Computed values

BiLuO3 (Pnma), vacant Bi site | r2SCAN with HSE06 band edges (remark: further charges may be stable; From another starting structure this defect rearranged the whole cell, so a lower form exists, its energies are upper limits, and its levels may be wrong) | transition level ε(2-/3-) measured from the VBM: 0.85 eV | transition level ε(2-/3-) measured down from the CBM: 3.11 eV
YTbRb2O4 (P-3m1), Tb on the Rb site, under the most favorable growth conditions for the defect | r2SCAN with HSE06 band edges | E_form at the VBM (q = +2): -4.28 eV | E_form at the VBM (q = +1): 0.05 eV | E_form at the VBM (q = 0): 4.73 eV | E_form at the VBM (q = -1): 9.80 eV | E_form at the VBM (q = -2): 15.51 eV
film of δ-Ni2Si(001) on antifluorite Na2Te(111), fit 3 | r2SCAN+rVV10 with HSE06 band edges (remark: this method failed a lab check: a barrier's change between two metals on one substrate) | n-type SBH: 0.521 eV | p-type SBH: 2.20 eV
Nb4GaTe6Se2 (Imm2), neutral Te-on-Se antisite, 26-atom cell | r2SCAN+SOC (remark: doubtful: the average over energy may be far from the value at the Fermi level itself, and can even change the other way) | near-Fermi-level density of states (DOS, window half-width ≈ 0.4 eV): 0.446 states/eV per atom
BiAg5Y6 (Immm) | r2SCAN meta-GGA | interband part of Im ε(ω) at a photon energy of 0.5 eV: 72 | interband part of Im ε(ω) at a photon energy of 0.75 eV: 35 | interband part of Im ε(ω) at a photon energy of 1 eV: 25 | interband part of Im ε(ω) at a photon energy of 1.25 eV: 17 | interband part of Im ε(ω) at a photon energy of 1.5 eV: 17 | interband part of Im ε(ω) at a photon energy of 2 eV: 12
MgZrPd2Cu2Al2 (P-4m2) | r2SCAN meta-GGA | wavelength of the reflectance dip: 470 nm | reflectivity at the bottom of the spectral dip: 41 %
Sr3P6O6N8 (P-3), conduction-band electrons | HSE06 with spin–orbit coupling | thermoelectric power at 900 K and a carrier density of 1e+18 cm⁻³: -630 μV/K | thermoelectric power at 900 K and a carrier density of 1e+19 cm⁻³: -433 μV/K | thermoelectric power at 900 K and a carrier density of 1e+20 cm⁻³: -248 μV/K | thermoelectric power at 900 K and a carrier density of 1e+21 cm⁻³: -110 μV/K
Ba3S4I2 (C2/c) | r2SCAN+rVV10 | bulk elastic modulus: 34 GPa
Al2Ba3F12 (Pnnm) | r2SCAN meta-GGA | highest lattice vibrational frequency: 701 cm-1 | zone-center wavenumber ν_LO of the highest longitudinal mode: 701 cm-1 | centroid of the phonon DOS: 283 cm-1 | equivalent Debye temperature for the first phonon frequency moment: 543 K | largest phonon band gap: 34 cm-1 | E_ZPE: 52.7 meV per atom
SnInMg4 (P4/mmm) | r2SCAN meta-GGA | hyperbolic bandwidth: 0.00 eV | average interband dielectric loss factor ε″ over the 800–2500 nm band: 9.5
Pd2RhCoLa8 (P2/m) | r2SCAN meta-GGA | calculated band-gap energy: 0.00 eV
La3Al2 (Immm), (112) surface | r2SCAN meta-GGA | E_surf: 0.85 J m-2
AgAu3 (Pmm2), at 4.5 GPa | r2SCAN+SOC | near-Fermi-level density of states (DOS, window half-width ≈ 0.2 eV): 0.318 states/eV per atom | mean Fermi velocity ⟨v_F⟩: 10.31 10⁵ m/s
Sr2O3H2 (P-3m1) | r2SCAN+rVV10 shifted to the HSE06 gap | direct optical absorption onset E_onset at 1 μm⁻¹: 5.09 eV | calculated offset of the absorption onset above the band gap: 0.02 eV | direct optical absorption onset E_onset at 10 μm⁻¹: 6.16 eV | direct optical absorption coefficient α at λ = 589 nm: 0.00 per μm | ideal solar cell efficiency for a 0.5 μm thick absorber with direct absorption only: 0.0 %
Ca5SeS4 (C2/m), Li substituting for Ca, 4i site at (0.4, 0, 0.6), under the growth conditions most favorable for the defect | r2SCAN with HSE06 band edges (remark: further charges may be stable) | formation energy (E_F = E_g/2): 0.16 eV
monoclinic lutetia(100), d_slab = 4.5 Å | HISS | VBM depth below vacuum: 6.65 eV
Bi3B6O14 (P1) | HSE06 hybrid DFT | largest sphere-integrated O moment magnitude: 0.20 μB
In5CuPtBa (Imm2) | r2SCAN meta-GGA | number of electrons in occupied 5s states per In atom: 1.2 | In 5s-band center vs. E_F (occupied states): -5.67 eV | number of electrons in occupied 5p states per In atom: 2.2 | In 5p-band center vs. E_F (occupied states): -3.30 eV
CoCu2YSr2O7 (Fmmm) | r2SCAN+U | local magnetic moment on Co: 2.77 μB
C14H8Br2 (P21) | r2SCAN+rVV10 | elastic stiffness constant C11: 21.8 GPa | elastic stiffness constant C12: 8.1 GPa | elastic stiffness constant C13: 8.3 GPa | elastic stiffness constant C22: 16.2 GPa | elastic stiffness constant C23: 8.0 GPa | elastic stiffness constant C33: 30.1 GPa
Heusler BiPd2Y | HSE06 with spin–orbit coupling | relaxation-time-normalized electrical conductivity of the undoped crystal at 300 K: 120 ×10¹⁸ per Ω m s | relaxation-time-normalized electrical conductivity of the undoped crystal at 600 K: 130 ×10¹⁸ per Ω m s | relaxation-time-normalized electrical conductivity of the undoped crystal at 900 K: 150 ×10¹⁸ per Ω m s
ScGa (Pnma) | GGA-PBEsol | ΔH_f: -0.64 eV/atom
RhSbTe (P213) | r2SCAN meta-GGA | powder SHG coefficient: 52.3 pm/V | d_max for E(2ω) ∥ E(ω): 71.5 pm/V | refractive index (RI): 4.813 | Miller's delta: 0.005 pm/V
PbHfS3 (Pnma), at 300 K | r2SCAN+rVV10 | lattice thermal conductivity: 1.5 W/m-K | lattice thermal conductivity without isotope scattering: 1.5 W/m-K | lattice thermal conductivity at a grain size of 100 nm: 1.1 W/m-K | thermal diffusivity of the lattice: 0.93 mm²/s | C_V per unit volume: 1.63 MJ/(m³ K) | heat-capacity-weighted mean anharmonic linewidth relative to frequency (%): 3.4
CuMn (Pmma), SL with (m, n) = (2, 2) | PET-OMat-S (machine-learned potential) | mean atomic volume: 11.6 Å3/atom
a-B0.48C0.13N0.39 (ρ = 3.109 g/cm³) | r2SCAN+rVV10 (remark: a learned potential made the glass; the glass is under strong stress; this method failed its lab check; its conductivities tend to be low) | harmonic Allen-Feldman heat conductivity at 300 K: 2.15 W/m-K | coefficient of thermal diffusivity at 300 K: 0.883 mm²/s
AmCm(PO4)2 (I-4m2) | HSE06 hybrid DFT | calculated smallest direct band-gap energy E_g,dir: 3.44 eV
RuSc3Na3O8 (R-3m) | r2SCAN shifted to the HSE06 gap | n_o(589 nm): 2.15 | refractive index at 589 nm for light polarized along c: 1.88
RuKCsO4 (P21/m) | r2SCAN shifted to the HSE06 gap | calculated offset of the absorption onset above the band gap: 0.05 eV | direct optical absorption onset E_onset at 10 μm⁻¹: 2.85 eV | direct optical absorption coefficient α at λ = 589 nm: 0.00 per μm | ideal solar cell efficiency for a 0.5 μm thick absorber with direct absorption only: 4.9 %
MgCd3Te4 (Amm2), (001) surface, ending in half a plane of MgCd over 2 Te | r2SCAN+rVV10 | average surface energy of the two slab faces: 0.51 J m-2 | occupied surface-state energy referenced to the valence band top: 0.26 eV | average of the principal surface stresses (mean of both faces, tension positive): -0.1 N/m
PdSe2/In2Se3-tet bilayer | r2SCAN+rVV10 | areal binding energy: 13.0 meV Å⁻² | interlayer distance: 3.32 Å | interface dipole potential step: 0.0760 eV
LaZn3N3 (P63/mmc) | r2SCAN meta-GGA | electron DOS mass m_de: 0.19 m_e | N_c at 300 K: 2.2e+18 cm^-3 | gap to the next-higher conduction band: 0.73 eV | effective mass of a hole (m*_h): 0.98 m_e | hole DOS effective mass: 1.8 m_e | effective density of states in the valence band at 300 K: 6.1e+19 cm^-3